[r2SCAN] copper iron diselenide (space group #111): ρ_calc = 5.36 g/cc, cohesion energy = 3.79 eV per atom; vs experiment: CuFeSe2 (eskebornite, Pm-3m): density 5.35 g/cm³ (directly measured)
[BEEF-vdW] CrB-type niobium monoboride: ρ_calc = 7.50 g/cc, N(EF) = 0.25 per eV per atom; vs experiment: density 7.6 g/cm³ (orthorhombic, theoretical density)
[r2SCAN] B₄IrRe (space group #187): ρ_calc = 12.71 g/cc, energy relative to competing phases = 23 meV/atom, cohesion energy = 6.86 eV per atom, N(EF) = 0.22 per eV per atom
[r2SCAN] Li2S (space group Pnma): ρ_calc = 1.77 g/cc, energy relative to competing phases = 60 meV/atom, cohesion energy = 3.49 eV per atom; vs experiment: Li2S (Fm-3m): density 1.66 g/cm³, cohesive energy 3.59 eV per atom (heats of formation)
[r2SCAN] TaCrSi (space group Pnma), no spin: ρ_calc = 10.47 g/cc, cohesion energy = 5.76 eV per atom, N(EF) = 0.87 per eV per atom
[r2SCAN] CrLiO₄Tc (space group #44): ρ_calc = 5.04 g/cc, energy relative to competing phases = 2 meV/atom, cohesion energy = 5.34 eV per atom
[r2SCAN] B₁₂Pa (space group #225): ρ_calc = 5.69 g/cc, energy relative to competing phases = -58 meV/atom, cohesion energy = 6.51 eV per atom, N(EF) = 0.28 per eV per atom
[r2SCAN] Eu2PH (space group R-3m): ρ_calc = 6.05 g/cc, energy relative to competing phases = 103 meV/atom, cohesion energy = 3.53 eV per atom, N(EF) = 0.70 per eV per atom
[r2SCAN+rVV10] AgAuBr₃Cl (space group #9): ρ_calc = 5.95 g/cc, energy relative to competing phases = 6 meV/atom, cohesion energy = 2.48 eV per atom
[PBE] Hf₅O₁₃Sc₂ (space group #1): ρ_calc = 8.56 g/cc, energy relative to competing phases = 61 meV/atom, cohesion energy = 7.47 eV per atom
[r2SCAN] CdFO₂Sb (space group #11): ρ_calc = 6.05 g/cc, cohesion energy = 3.75 eV per atom
[r2SCAN] ScCo4B4 (space group I41/acd): ρ_calc = 6.50 g/cc, energy relative to competing phases = 2 meV/atom, cohesion energy = 5.74 eV per atom, N(EF) = 0.27 per eV per atom
[r2SCAN] F₇RbY₂ (space group #65): ρ_calc = 3.82 g/cc, energy relative to competing phases = 25 meV/atom, cohesion energy = 5.70 eV per atom
[r2SCAN] Ag₂BaS₂ (space group #139): ρ_calc = 6.09 g/cc, cohesion energy = 3.77 eV per atom
[r2SCAN+rVV10] K3H (space group P-3m1): ρ_calc = 1.09 g/cc, energy relative to competing phases = 78 meV/atom, cohesion energy = 1.35 eV per atom, N(EF) = 0.41 per eV per atom
[r2SCAN] SrAc2S4 (space group Cc): ρ_calc = 6.03 g/cc, energy relative to competing phases = -11 meV/atom, cohesion energy = 5.48 eV per atom
[r2SCAN] LaNi₄Sn₂ (space group #140): ρ_calc = 8.66 g/cc, energy relative to competing phases = 8 meV/atom, cohesion energy = 4.56 eV per atom, N(EF) = 0.56 per eV per atom
[r2SCAN] PbCu2O2 (space group C2/c): ρ_calc = 8.09 g/cc, energy relative to competing phases = 11 meV/atom, cohesion energy = 4.05 eV per atom
[r2SCAN] As₃Cd₄Cs (space group #123): ρ_calc = 5.96 g/cc, energy relative to competing phases = -14 meV/atom, cohesion energy = 2.06 eV per atom
[r2SCAN] CNNb₂ (space group #123): ρ_calc = 8.01 g/cc, energy relative to competing phases = 106 meV/atom, cohesion energy = 7.20 eV per atom, N(EF) = 0.42 per eV per atom
[r2SCAN] MgO₆Ra₂U (space group #225): ρ_calc = 8.76 g/cc, energy relative to competing phases = -25 meV/atom, cohesion energy = 5.96 eV per atom
[r2SCAN] Pt2CuAl (space group Fm-3m): ρ_calc = 14.50 g/cc, energy relative to competing phases = 52 meV/atom, cohesion energy = 5.42 eV per atom, N(EF) = 0.45 per eV per atom
[r2SCAN+rVV10] CuF₄Pb (space group #15): ρ_calc = 6.91 g/cc, energy relative to competing phases = 11 meV/atom, cohesion energy = 4.03 eV per atom
[r2SCAN] CoCu₂O₂Se₂Sr₂ (space group #139): ρ_calc = 6.07 g/cc, energy relative to competing phases = 31 meV/atom, cohesion energy = 4.50 eV per atom